DFT results

We ran r2SCAN meta-GGA on Pd2ZrAl [R-3m] and found that its nearest-neighbour Pd–Al distance is 2.70 Å and its nearest-neighbour Pd–Zr distance is 2.75 Å.

We ran DFT (PBEsol) on Pt8CoAuZn6 [Cmmm] (remark: doubtful: it relaxed to a cell whose proportions differ from the given one's by over 8%) and found that its net spin moment is 0.1 μ_B/atom.

When ordered MgI$_{0.5}$Cl$_{1.5}$ [P$\bar{3}$m1, trigonal] is calculated with r2SCAN+rVV10, the calculated lowest direct energy gap with spin–orbit effects is 5.10 eV.

When BaRh$_{2}$Si [R$\bar{3}$m, rhombohedral] is calculated with DFT (PBEsol), the heat of formation is -0.6 eV/atom.